Calculated properties

According to r²SCAN+rVV10, CdCl2-type CdBr2 in R-3m, rhombohedral has a unit cell volume (hexagonal axes) of 259.6 Å³ and a number of atoms in the cell of 9.
According to r²SCAN+U, SrNi3O6 in C2/m has a unit cell volume (20 atoms) of 241.4 Å³ and a volume per atom of 12.07 Å³.
According to PET-OMat-S (machine-learned potential), SiC in P6_3mc, hexagonal has a unit cell volume of 335.6 Å³, a number of atoms in the cell of 32 and a volume per atom of 10.49 Å³.
At the r²SCAN+D3(BJ) level, CuAsSeTe in R-3m, rhombohedral shows a unit cell volume (hexagonal axes) of 542.5 Å³ and a number of formula units Z of 6.
At the r2SCAN level, FeNi4Al3 in Im-3m, cubic shows a unit cell volume of 186.6 Å³ and a number of formula units Z of 2.
According to PBEsol, wurtzite GaP in P6_3mc, hexagonal has a unit cell volume of 80.56 Å³, a number of atoms in the cell of 4 and a volume per atom of 20.14 Å³.
At the PBEsol level, Cs2KZrOH5 in I4mm shows a unit cell volume of 399.2 Å³ and a number of formula units Z of 2.
According to r2SCAN, Li3Ge in Fm-3m, cubic has a unit cell volume (Z = 4) of 236.7 Å³.
According to r²SCAN+D3(BJ)-ATM, LiBeN in P2_1/c, monoclinic has a unit cell volume of 99.20 Å³, a number of atoms in the cell of 12 and a volume per atom of 8.267 Å³.
According to r2SCAN, gamma-Si3N4 in Fd-3m, cubic has a unit cell volume of 462.0 Å³ and a number of atoms in the cell of 56.
At the B3LYP level, Sr6SnPbNF in F-43m, cubic shows a unit cell volume of 1183 Å³ and a number of formula units Z of 4.
At the PET-OMat-S (machine-learned potential) level, InAl4As4Sb in R3m, rhombohedral shows a unit cell volume (hexagonal axes, 30 atoms) of 778.3 Å³.